Simulation summary

r²SCAN + spin-orbit coupling predicts that hole carriers in MgAl2Si2 [P-3m1] (remark: The undoped crystal's own electrons and holes change the coefficient by 10 μV/K or more up to 10²¹ per cm³ at 300 K, up to 10²¹ at 600 K and up to 10²¹ at 900 K, and the second set's often at heavier doping and lower temperature too. Those values, of which some even have their sign reversed, hang on the overlap, and on giving electrons and holes the same relaxation time. r2SCAN can close a real gap. HSE06 gives these bands no gap) has a 600 K Seebeck coefficient when doped to 1e+18 carriers per cubic centimeter of -29 uV/K, a 600 K Seebeck coefficient when doped to 1e+19 carriers per cubic centimeter of -28 uV/K, a 600 K Seebeck coefficient when doped to 1e+20 carriers per cubic centimeter of -24 uV/K and a 600 K Seebeck coefficient when doped to 1e+21 carriers per cubic centimeter of 23 uV/K.
r²SCAN + spin-orbit coupling gives n-type carriers in Mg3WN3 [Cmcm] (remark: The undoped crystal's own electrons and holes change the coefficient by 10 μV/K or more up to 10²⁰ per cm³ at 300 K, up to 10²⁰ at 600 K and up to 10²¹ at 900 K, and the second set's often at heavier doping and lower temperature too. Those values, of which some even have their sign reversed, hang on the overlap, and on giving electrons and holes the same relaxation time. r2SCAN can close a real gap) a 600 K Seebeck coefficient when doped to 1e+18 carriers per cubic centimeter of -3 uV/K, a 600 K Seebeck coefficient when doped to 1e+19 carriers per cubic centimeter of -3 uV/K, a 600 K Seebeck coefficient when doped to 1e+20 carriers per cubic centimeter of -4 uV/K and a 600 K Seebeck coefficient when doped to 1e+21 carriers per cubic centimeter of 5 uV/K.
HSE06 + spin-orbit coupling predicts that electrons in SrLaAgSeS2 [Cmcm] has a 600 K Seebeck coefficient when doped to 1e+18 carriers per cubic centimeter of -586 uV/K, a 600 K Seebeck coefficient when doped to 1e+19 carriers per cubic centimeter of -389 uV/K, a 600 K Seebeck coefficient when doped to 1e+20 carriers per cubic centimeter of -199 uV/K and a 600 K Seebeck coefficient when doped to 1e+21 carriers per cubic centimeter of -64 uV/K.
r²SCAN + spin-orbit coupling gives hole carriers in KCuHfS3 [Cmcm] (remark: The undoped crystal's own electrons and holes change the coefficient by 10 μV/K or more up to 10¹⁸ per cm³ at 900 K, and the second set's often at heavier doping and lower temperature too. Those values hang on the gap, and on giving electrons and holes the same relaxation time. r2SCAN usually makes a gap too narrow. HSE06 gives these bands a gap of 1.64 eV) a 600 K Seebeck coefficient when doped to 1e+18 carriers per cubic centimeter of 604 uV/K, a 600 K Seebeck coefficient when doped to 1e+19 carriers per cubic centimeter of 406 uV/K, a 600 K Seebeck coefficient when doped to 1e+20 carriers per cubic centimeter of 210 uV/K and a 600 K Seebeck coefficient when doped to 1e+21 carriers per cubic centimeter of 54 uV/K.
r²SCAN + spin-orbit coupling gives holes in SrCaZnAsP [Cmc21] (remark: The undoped crystal's own electrons and holes change the coefficient by 10 μV/K or more up to 10¹⁸ per cm³ at 900 K, and the second set's often at heavier doping and lower temperature too. Those values hang on the gap, and on giving electrons and holes the same relaxation time. r2SCAN usually makes a gap too narrow. HSE06 gives these bands a gap of 1.39 eV) a 600 K Seebeck coefficient when doped to 1e+18 carriers per cubic centimeter of 552 uV/K, a 600 K Seebeck coefficient when doped to 1e+19 carriers per cubic centimeter of 357 uV/K, a 600 K Seebeck coefficient when doped to 1e+20 carriers per cubic centimeter of 182 uV/K and a 600 K Seebeck coefficient when doped to 1e+21 carriers per cubic centimeter of 73 uV/K.
r²SCAN + spin-orbit coupling gives hole carriers in lead sulfate [Pnma] a 600 K Seebeck coefficient when doped to 1e+18 carriers per cubic centimeter of 783 uV/K, a 600 K Seebeck coefficient when doped to 1e+19 carriers per cubic centimeter of 585 uV/K, a 600 K Seebeck coefficient when doped to 1e+20 carriers per cubic centimeter of 387 uV/K and a 600 K Seebeck coefficient when doped to 1e+21 carriers per cubic centimeter of 192 uV/K.
HSE06 + spin-orbit coupling predicts that hole carriers in HgSnS [Cmcm] has a 600 K Seebeck coefficient when doped to 1e+18 carriers per cubic centimeter of -18 uV/K, a 600 K Seebeck coefficient when doped to 1e+19 carriers per cubic centimeter of -17 uV/K, a 600 K Seebeck coefficient when doped to 1e+20 carriers per cubic centimeter of -5 uV/K and a 600 K Seebeck coefficient when doped to 1e+21 carriers per cubic centimeter of 27 uV/K.
r²SCAN + spin-orbit coupling gives n-type carriers in Ag3InGa2Se6 [I-4] (remark: The undoped crystal's own electrons and holes change the coefficient by 10 μV/K or more up to 10¹⁸ per cm³ at 900 K, and the second set's often at heavier doping and lower temperature too. Those values hang on the gap, and on giving electrons and holes the same relaxation time. r2SCAN usually makes a gap too narrow. HSE06 gives these bands a gap of 1.21 eV) a 600 K Seebeck coefficient when doped to 1e+18 carriers per cubic centimeter of -289 uV/K and a 600 K Seebeck coefficient when doped to 1e+19 carriers per cubic centimeter of -124 uV/K.
HSE06 + spin-orbit coupling predicts that holes in SrGeSe2 [Pmc21] has a 600 K Seebeck coefficient when doped to 1e+18 carriers per cubic centimeter of 596 uV/K, a 600 K Seebeck coefficient when doped to 1e+19 carriers per cubic centimeter of 400 uV/K, a 600 K Seebeck coefficient when doped to 1e+20 carriers per cubic centimeter of 223 uV/K and a 600 K Seebeck coefficient when doped to 1e+21 carriers per cubic centimeter of 100 uV/K.
HSE06 + spin-orbit coupling predicts that n-type carriers in Na3TlO2 [Pnma] has a 600 K Seebeck coefficient when doped to 1e+18 carriers per cubic centimeter of -606 uV/K, a 600 K Seebeck coefficient when doped to 1e+19 carriers per cubic centimeter of -408 uV/K, a 600 K Seebeck coefficient when doped to 1e+20 carriers per cubic centimeter of -215 uV/K and a 600 K Seebeck coefficient when doped to 1e+21 carriers per cubic centimeter of -60 uV/K.
HSE06 + spin-orbit coupling gives n-type carriers in β-tungsten disilicide a 600 K Seebeck coefficient when doped to 1e+18 carriers per cubic centimeter of -177 uV/K, a 600 K Seebeck coefficient when doped to 1e+19 carriers per cubic centimeter of -407 uV/K, a 600 K Seebeck coefficient when doped to 1e+20 carriers per cubic centimeter of -254 uV/K and a 600 K Seebeck coefficient when doped to 1e+21 carriers per cubic centimeter of -124 uV/K.
HSE06 + spin-orbit coupling gives holes in K2TiS3 [C2/c] a 600 K Seebeck coefficient when doped to 1e+18 carriers per cubic centimeter of 669 uV/K, a 600 K Seebeck coefficient when doped to 1e+19 carriers per cubic centimeter of 471 uV/K, a 600 K Seebeck coefficient when doped to 1e+20 carriers per cubic centimeter of 275 uV/K and a 600 K Seebeck coefficient when doped to 1e+21 carriers per cubic centimeter of 95 uV/K.
r²SCAN + spin-orbit coupling gives n-type carriers in Ca3GeN3 [R-3] (remark: The undoped crystal's own electrons and holes change the coefficient by 10 μV/K or more up to 10¹⁹ per cm³ at 900 K, and the second set's often at heavier doping and lower temperature too. Those values hang on the gap, and on giving electrons and holes the same relaxation time. r2SCAN usually makes a gap too narrow. HSE06 gives these bands a gap of 1.26 eV) a 600 K Seebeck coefficient when doped to 1e+18 carriers per cubic centimeter of -561 uV/K, a 600 K Seebeck coefficient when doped to 1e+19 carriers per cubic centimeter of -370 uV/K, a 600 K Seebeck coefficient when doped to 1e+20 carriers per cubic centimeter of -181 uV/K and a 600 K Seebeck coefficient when doped to 1e+21 carriers per cubic centimeter of -46 uV/K.
r²SCAN + spin-orbit coupling gives n-type carriers in strontium hafnate [R-3c] a 600 K Seebeck coefficient when doped to 1e+18 carriers per cubic centimeter of -601 uV/K, a 600 K Seebeck coefficient when doped to 1e+19 carriers per cubic centimeter of -405 uV/K, a 600 K Seebeck coefficient when doped to 1e+20 carriers per cubic centimeter of -224 uV/K and a 600 K Seebeck coefficient when doped to 1e+21 carriers per cubic centimeter of -94 uV/K.
r²SCAN + spin-orbit coupling gives n-type carriers in InB5O8(OH)2 [C2] a 600 K Seebeck coefficient when doped to 1e+18 carriers per cubic centimeter of -617 uV/K, a 600 K Seebeck coefficient when doped to 1e+19 carriers per cubic centimeter of -419 uV/K, a 600 K Seebeck coefficient when doped to 1e+20 carriers per cubic centimeter of -228 uV/K and a 600 K Seebeck coefficient when doped to 1e+21 carriers per cubic centimeter of -72 uV/K.
r²SCAN + spin-orbit coupling gives n-type carriers in rhombohedral bismuth selenide [R-3m] (remark: The undoped crystal's own electrons and holes change the coefficient by 10 μV/K or more up to 10¹⁸ per cm³ at 300 K, up to 10¹⁹ at 600 K and up to 10¹⁹ at 900 K, and the second set's often at heavier doping and lower temperature too. Those values hang on the gap, and on giving electrons and holes the same relaxation time. r2SCAN usually makes a gap too narrow. HSE06 gives these bands a gap of 0.09 eV) a 600 K Seebeck coefficient when doped to 1e+19 carriers per cubic centimeter of -141 uV/K and a 600 K Seebeck coefficient when doped to 1e+20 carriers per cubic centimeter of -88 uV/K.
HSE06 + spin-orbit coupling gives n-type carriers in Sr6GeO8 [Fm-3m] a 600 K Seebeck coefficient when doped to 1e+18 carriers per cubic centimeter of -468 uV/K, a 600 K Seebeck coefficient when doped to 1e+19 carriers per cubic centimeter of -274 uV/K and a 600 K Seebeck coefficient when doped to 1e+20 carriers per cubic centimeter of -107 uV/K.
r²SCAN + spin-orbit coupling gives n-type carriers in lanthanum lutetium oxide [R-3c] (remark: The electrons are so heavy that they may hop rather than move in bands, which the calculation assumes) a 600 K Seebeck coefficient when doped to 1e+18 carriers per cubic centimeter of -862 uV/K, a 600 K Seebeck coefficient when doped to 1e+19 carriers per cubic centimeter of -664 uV/K, a 600 K Seebeck coefficient when doped to 1e+20 carriers per cubic centimeter of -466 uV/K and a 600 K Seebeck coefficient when doped to 1e+21 carriers per cubic centimeter of -267 uV/K.
HSE06 + spin-orbit coupling gives hole carriers in huttonite (thorium silicate) a 600 K Seebeck coefficient when doped to 1e+18 carriers per cubic centimeter of 723 uV/K, a 600 K Seebeck coefficient when doped to 1e+19 carriers per cubic centimeter of 524 uV/K, a 600 K Seebeck coefficient when doped to 1e+20 carriers per cubic centimeter of 328 uV/K and a 600 K Seebeck coefficient when doped to 1e+21 carriers per cubic centimeter of 146 uV/K.
r²SCAN + spin-orbit coupling predicts that hole carriers in tin disulfide [R-3m] has a 600 K Seebeck coefficient when doped to 1e+18 carriers per cubic centimeter of 776 uV/K, a 600 K Seebeck coefficient when doped to 1e+19 carriers per cubic centimeter of 577 uV/K, a 600 K Seebeck coefficient when doped to 1e+20 carriers per cubic centimeter of 380 uV/K and a 600 K Seebeck coefficient when doped to 1e+21 carriers per cubic centimeter of 188 uV/K.
HSE06 + spin-orbit coupling predicts that electrons in AgCd2GaS4 [Pmn21] has a 600 K Seebeck coefficient when doped to 1e+18 carriers per cubic centimeter of -368 uV/K, a 600 K Seebeck coefficient when doped to 1e+19 carriers per cubic centimeter of -182 uV/K and a 600 K Seebeck coefficient when doped to 1e+20 carriers per cubic centimeter of -57 uV/K.
r²SCAN + spin-orbit coupling gives hole carriers in Al(TeO3)F [P2_1/c] a 600 K Seebeck coefficient when doped to 1e+18 carriers per cubic centimeter of 728 uV/K, a 600 K Seebeck coefficient when doped to 1e+19 carriers per cubic centimeter of 530 uV/K, a 600 K Seebeck coefficient when doped to 1e+20 carriers per cubic centimeter of 333 uV/K and a 600 K Seebeck coefficient when doped to 1e+21 carriers per cubic centimeter of 151 uV/K.
HSE06 gives hole carriers in Pb2TmSbO6 [R-3] a 600 K Seebeck coefficient when doped to 1e+18 carriers per cubic centimeter of 710 uV/K, a 600 K Seebeck coefficient when doped to 1e+19 carriers per cubic centimeter of 512 uV/K, a 600 K Seebeck coefficient when doped to 1e+20 carriers per cubic centimeter of 316 uV/K and a 600 K Seebeck coefficient when doped to 1e+21 carriers per cubic centimeter of 139 uV/K.
HSE06 + spin-orbit coupling gives n-type carriers in Y2TeO6 [P2_12_12_1] a 600 K Seebeck coefficient when doped to 1e+18 carriers per cubic centimeter of -514 uV/K, a 600 K Seebeck coefficient when doped to 1e+19 carriers per cubic centimeter of -318 uV/K and a 600 K Seebeck coefficient when doped to 1e+20 carriers per cubic centimeter of -140 uV/K.
HSE06 + spin-orbit coupling gives hole carriers in ThRu4P12 [Im-3] a 600 K Seebeck coefficient when doped to 1e+18 carriers per cubic centimeter of 182 uV/K, a 600 K Seebeck coefficient when doped to 1e+19 carriers per cubic centimeter of 199 uV/K and a 600 K Seebeck coefficient when doped to 1e+20 carriers per cubic centimeter of 70 uV/K.
HSE06 + spin-orbit coupling gives n-type carriers in ordered Ba0.5Ca0.5O2 [P-1] a 600 K Seebeck coefficient when doped to 1e+18 carriers per cubic centimeter of -567 uV/K, a 600 K Seebeck coefficient when doped to 1e+19 carriers per cubic centimeter of -370 uV/K, a 600 K Seebeck coefficient when doped to 1e+20 carriers per cubic centimeter of -185 uV/K and a 600 K Seebeck coefficient when doped to 1e+21 carriers per cubic centimeter of -67 uV/K.
r²SCAN + spin-orbit coupling predicts that hole carriers in BeCN2 [I-4m2] has a 600 K Seebeck coefficient when doped to 1e+18 carriers per cubic centimeter of 697 uV/K, a 600 K Seebeck coefficient when doped to 1e+19 carriers per cubic centimeter of 499 uV/K, a 600 K Seebeck coefficient when doped to 1e+20 carriers per cubic centimeter of 302 uV/K and a 600 K Seebeck coefficient when doped to 1e+21 carriers per cubic centimeter of 124 uV/K.
r²SCAN + spin-orbit coupling gives holes in BaCu2SnSeS3 [P1] (remark: The undoped crystal's own electrons and holes change the coefficient by 10 μV/K or more up to 10¹⁸ per cm³ at 900 K, and the second set's often at heavier doping and lower temperature too. Those values hang on the gap, and on giving electrons and holes the same relaxation time. r2SCAN usually makes a gap too narrow. HSE06 gives these bands a gap of 1.97 eV) a 600 K Seebeck coefficient when doped to 1e+18 carriers per cubic centimeter of 723 uV/K, a 600 K Seebeck coefficient when doped to 1e+19 carriers per cubic centimeter of 525 uV/K, a 600 K Seebeck coefficient when doped to 1e+20 carriers per cubic centimeter of 330 uV/K and a 600 K Seebeck coefficient when doped to 1e+21 carriers per cubic centimeter of 153 uV/K.
HSE06 + spin-orbit coupling predicts that electrons in CsAu3S2 [P-3m1] has a 600 K Seebeck coefficient when doped to 1e+18 carriers per cubic centimeter of -584 uV/K, a 600 K Seebeck coefficient when doped to 1e+19 carriers per cubic centimeter of -390 uV/K, a 600 K Seebeck coefficient when doped to 1e+20 carriers per cubic centimeter of -218 uV/K and a 600 K Seebeck coefficient when doped to 1e+21 carriers per cubic centimeter of -96 uV/K.
HSE06 + spin-orbit coupling predicts that n-type carriers in CsK2Sc(PO4)2 [P-3m1] has a 600 K Seebeck coefficient when doped to 1e+18 carriers per cubic centimeter of -636 uV/K, a 600 K Seebeck coefficient when doped to 1e+19 carriers per cubic centimeter of -438 uV/K, a 600 K Seebeck coefficient when doped to 1e+20 carriers per cubic centimeter of -248 uV/K and a 600 K Seebeck coefficient when doped to 1e+21 carriers per cubic centimeter of -115 uV/K.
HSE06 + spin-orbit coupling predicts that n-type carriers in Ca2In2O5 [Ima2] has a 600 K Seebeck coefficient when doped to 1e+18 carriers per cubic centimeter of -452 uV/K, a 600 K Seebeck coefficient when doped to 1e+19 carriers per cubic centimeter of -258 uV/K and a 600 K Seebeck coefficient when doped to 1e+20 carriers per cubic centimeter of -97 uV/K.
r²SCAN + spin-orbit coupling predicts that hole carriers in Cu3AuS2 [P1] (remark: The undoped crystal's own electrons and holes change the coefficient by 10 μV/K or more up to 10¹⁸ per cm³ at 600 K and up to 10¹⁹ at 900 K, and the second set's often at heavier doping and lower temperature too. Those values, of which some even have their sign reversed, hang on the gap, and on giving electrons and holes the same relaxation time. r2SCAN usually makes a gap too narrow. HSE06 gives these bands a gap of 1.12 eV) has a 600 K Seebeck coefficient when doped to 1e+18 carriers per cubic centimeter of 360 uV/K, a 600 K Seebeck coefficient when doped to 1e+19 carriers per cubic centimeter of 342 uV/K, a 600 K Seebeck coefficient when doped to 1e+20 carriers per cubic centimeter of 166 uV/K and a 600 K Seebeck coefficient when doped to 1e+21 carriers per cubic centimeter of 85 uV/K.